DFT results

tolovkite (IrSbS) (space group #198) by DFT (PBEsol) → cell volume V (12 atoms) 218.6 Å³
CdAg (space group #227) by DFT (PBEsol) → cell volume V (Z = 8) 291.6 Å³, volume per atom 18.22 Å³
Ba2ThTiS6 (space group C2/m) by r²SCAN+rVV10 → cell volume V 518.0 Å³, number of formula units Z 2, volume per atom 25.90 Å³
Ru2PtNi (space group Pmm2) by r2SCAN meta-GGA → cell volume V 53.07 Å³, number of formula units Z 1